At the DFT (PBEsol) level, rhombohedral I3 Pb1 Tl1 in R-3 shows a ΘD (elastic) of 62.20 K. According to r2SCAN+rVV10, Al(100) [Fm-3m]/KO(110) [Cmce], fit 4 has a minimum distance across the interface d_min of 1.71 Å and an interface dipole of 3.30 eV. According to r2SCAN+rVV10, triclinic Au1 F6 Si1 in P-1 (at a temperature of 300 K) has a median speed of the phonons responsible for heat conduction along the easiest heat-flow direction of 2.0 km s⁻¹. At the BEEF-vdW level, rhombohedral P2 Sc1 Ti1 in R-3m (P = 10 GPa) shows a density of states within about 0.2 eV of the Fermi energy of 0.488 states/eV per atom and a Fermi velocity averaged over the Fermi surface of 4.520 10⁵ m/s. According to DFT (r2SCAN), cubic Ba1 O12 Pd3 Rh4 in Im-3 has a Pd–O nearest-neighbor distance of 1.99 Å, a Rh–O nearest-neighbor distance of 2.03 Å and a Ba–O nearest-neighbor distance of 2.74 Å. At the r2SCAN+rVV10 level, SrScBi3 in Pbcm shows a DOS at the Fermi level of 0.43 per eV per atom. At the DFT (r2SCAN) level, Y3Fe2Co7 in R-3m shows an enthalpy of formation of -0.12 eV atom⁻¹. According to r2SCAN+D4, a rhombohedral Ti(0001) slab in R-3m has a workfunction of 4.55 eV. As measured, Ti (hcp, P63/mmc) has a work function of 4.45 eV ((0001) face). According to DFT (r2SCAN), trigonal Ba2 C1 F2 N2 in P-3m1 has an electron effective mass m* of 0.61 mₑ. According to r2SCAN + SOC, tetragonal Cu1 Mn1 Rh14 in P4/mmm has a magnetocrystalline anisotropy coefficient of -0.57 MJ/m³, a MAE of -0.77 meV per magnetic atom and a spin magnetization μ₀M of 0.08 T. At the r2SCAN + SOC level, rhombohedral Pb1 Sb2 Te4 in R-3m (remark: The undoped crystal's own electrons and holes change the coefficient by 10 μV/K or more up to 10¹⁸ per cm³ at 300 K, up to 10¹⁹ at 600 K and up to 10²⁰ at 900 K, and the second set's often at heavier doping and lower temperature too. Those values hang on the gap, and on giving electrons and holes the same relaxation time. r2SCAN usually makes a gap too narrow. HSE06 gives these bands a gap of 0.12 eV) shows an intrinsic Seebeck coefficient along the a axis at 300 K of -29 μV K⁻¹, an intrinsic Seebeck coefficient along the a axis at 600 K of -8 μV K⁻¹, an intrinsic Seebeck coefficient along the a axis at 900 K of -5 μV K⁻¹, a Seebeck coefficient along c at zero doping and T = 300 K of 69 μV K⁻¹, a Seebeck coefficient along c at zero doping and T = 600 K of 245 μV K⁻¹ and a Seebeck coefficient along c at zero doping and T = 900 K of 153 μV K⁻¹. At the DFT (r2SCAN) level, tetragonal Co1 In8 Sc2 in P4/mmm shows a Sc 3d projected DOS at the Fermi level (states/eV per Sc atom) of 0.59, a Co 3d projected DOS at the Fermi level (states/eV per Co atom) of 0.86, an In 5s projected DOS at the Fermi level (states/eV per In atom) of 0.060 and an In 5p projected DOS at the Fermi level (states/eV per In atom) of 0.20. According to DFT (r2SCAN), cubic Al18 Mg3 Mo2 in Fd-3m has a mean Bader charge on magnesium atoms of 1.49 e, a mean Bader charge on molybdenum atoms of -4.19 e and a mean Bader charge on aluminum atoms of 0.22 e. According to r2SCAN+rVV10, triclinic F6 Hg2 Si1 in P-1 has an enthalpy of formation of -2.54 eV atom⁻¹. At the PET-MAD-S 1.6 (machine-learned potential) level, monoclinic Ge1 Mo1 Si3 V1 in Cm (under biaxial strain of +3% in the (100) plane) shows an elastic strain energy of 27.19 meV/atom and a mean in-plane stress (negative in compression) of 10.63 GPa. At the DFT (r2SCAN) level, trigonal Bi1 O6 Pt1 Sb1 in P-31c shows an occupation n_5s per Sb atom of 0.7, a normalized first moment of the occupied Sb 5s projected density of states about the VBM of -8.48 eV, an occupation n_5p per Sb atom of 1.0, a normalized first moment of the occupied Sb 5p projected density of states about the VBM of -5.54 eV, an occupation n_2p per O atom of 5.0 and a normalized first moment of the occupied O 2p projected density of states about the VBM of -3.67 eV. According to r2SCAN+rVV10, triclinic C13H13BrN2O4 in P-1 has a ΔE_hull of 396 meV/atom, a cohesive energy (E_coh) of 4.77 eV atom⁻¹ and a mass per unit volume of 1.80 g/cm^3. According to DFT (r2SCAN), Mn3Zn11 in Immm (remark: the magnetic order is undecided) has a net magnetic moment μ of 0.00 μ_B/atom. According to DFT (r2SCAN), Mn2InMo3Se8 in R-3m has a shear elastic modulus of 23 GPa and a Young modulus of 63 GPa. At the DFT (r2SCAN) level, tetragonal Au5 Ca2 Si2 in P4/mmm shows a CIELAB lightness of 82, an a* of 0.00, a b* value of 0.00 and a CIELAB chroma C* of 1. According to r2SCAN with HSE06's shift, amorphous Si0.69B0.31O1.041N0.536 (remark: a learned potential made the glass) has a computed Tauc-plot optical bandgap of 5.824 eV and an index of refraction at 633 nm of 1.601. At the DFT (PBEsol) level, monoclinic As4 La1 Sc3 Se4 in Pm (under biaxial strain of +1.5% in the (010) plane) shows a mean atomic volume of 20.9 Å^3/atom. At the CHGNet 0.3.0 (machine-learned potential) level, double perovskite NaLa2TaO6 (+1.5% shear, axes [010] and [100]) (remark: without LO-TO splitting) shows a maximum zone-center phonon frequency (no LO-TO splitting) of 649 cm-1. At the r2SCAN+U level, ZnCoPuO6 in P-31c shows a Pu-projected spin moment magnitude from a calculation with spin-orbit coupling of 1.16 μ_B and a net spin magnetic moment including spin–orbit interaction of 0.95 μB per formula unit. At the r2SCAN+rVV10 shifted to the HSE06 gap level, monoclinic C5H8O5 in C2 shows a refractive index in the long-wavelength limit of 1.55, an ε_inf of 2.41, an index of refraction at 589 nm of 1.57, a birefringence Δn at long wavelengths of 0.051, a birefringence (λ = 589 nm) of 0.052 and an Abbe value of 67. At the r2SCAN shifted to the HSE06 gap + SOC level, hexagonal Bi1 Ca1 Na1 in P-62m shows a refractive index for 589 nm light polarised normal to the c axis of 3.82 and a nc(589 nm) of 3.39. According to DFT (r2SCAN), cubic Nb1 W1 in Fd-3m has a mass per unit volume of 13.70 g/cm^3, a ⟨dNN⟩ of 2.793 Å, a unit-cell edge length a of 6.450 Å and an average distance from the Nb site to its 8 nearest neighbors of 2.793 Å. According to rev-vdW-DF2, rhombohedral In2 Mg1 Se4 in R-3m has a mass per unit volume of 4.89 g/cm^3 and a ΔE vs. competing phases of -11 meV/atom. According to r2SCAN+rVV10, orthorhombic Al3 As1 P2 in Imm2 has a mean atomic volume of 21.1 Å^3/atom. According to DFT (r2SCAN), monoclinic Ge1 Ni2 Sr2 in C2/c has a Sr 4d projected DOS at the Fermi level (states/eV per Sr atom) of 0.41, a Ni 3d projected DOS at the Fermi level (states/eV per Ni atom) of 0.54, a Ge 4s projected DOS at the Fermi level (states/eV per Ge atom) of 0.024 and a Ge 4p projected DOS at the Fermi level (states/eV per Ge atom) of 0.74. At the r2SCAN+rVV10 level, MoSe2(0001) [P6_3/mmc]/BaPdS2(010) [Cmcm] shows an interfacial work of separation of 0.44 J m⁻², a minimum distance across the interface d_min of 3.51 Å and an interface dipole of 0.86 eV. At the DD-RSH-CAM level, Rh incorporated on the Zn sublattice in O1 Zn1 shows a (+2/+3) charge transition level above the VBM of 0.50 eV, a (+2/+3) charge transition level below the CBM of 3.42 eV, a (+1/+2) charge transition level above the VBM of 1.62 eV, a (+1/+2) charge transition level below the CBM of 2.30 eV, a (0/+1) charge transition level above the VBM of 1.74 eV and a (0/+1) charge transition level below the CBM of 2.18 eV.